DFT results

[PET-MAD, by classical dynamics at 300 K] CdCl2 [Pnnm], temperature: 800: linear thermal expansion coefficient at 300 K from molecular dynamics with a universal interatomic potential = 28.7 ppm/K